Compound; Space group; Method; Result
W3SnS6Se2; Pm; GFN1-xTB (tight binding); "volume of the unit cell 216.1 Å³; number of atoms in the cell 12; volume per atom 18.01 Å³"
LuSbTe; P4/nmm; PBEsol; "unit cell volume 156.5 Å³; number of atoms in the cell 6"
CdSe; R3m; revTPSS; "unit-cell volume (hexagonal axes, Z = 9) 525.2 Å³; volume per atom 29.18 Å³"
Y3BO3N2; R3m; r2SCAN; unit cell volume (hexagonal axes, 27 atoms) 377.2 Å³